First-principles data

At the PET-OMat-S (machine-learned potential) level, TaPtSi (space group F-43m) shows a conventional cell volume (Z = 4) of 214.9 Å³ and a volume per atom of 17.91 Å³. At the PET-MAD-S 1.6 (machine-learned potential) level, Hf2TiMoSi4 (space group Pmmm) shows a conventional cell volume (8 atoms) of 126.8 Å³. At the HSE06+D3 level, Cu2ZrCl6 (space group P-31m) shows a cell volume V of 192.3 Å³, a number of atoms in the cell of 9 and a volume per atom of 21.37 Å³. According to DFT-PBEsol, Ba2TiTaO6 (space group P4/mmm) has a volume of the unit cell (10 atoms) of 130.9 Å³. According to PET-OMat-S (machine-learned potential), MoRh3Ga2 (space group P4/mmm) has a conventional cell volume (6 atoms) of 85.29 Å³. At the r2SCAN+rVV10 level, TiTaSe4 (space group P-3m1) shows a unit cell volume (Z = 1) of 132.7 Å³ and a volume per atom of 22.11 Å³. According to DFT-r2SCAN, Na2SnS3 (space group C2/m) has a cell volume (Z = 4) of 507.1 Å³. At the DFT-PBEsol level, rock-salt HfC (space group Fm-3m) shows a cell volume of 98.39 Å³ and a number of formula units Z of 4.